BaNb2O3(PO4)2 in Cm
functional: r2SCAN meta-GGA
unit cell volume: 468.2 Å³
number of atoms in the cell: 32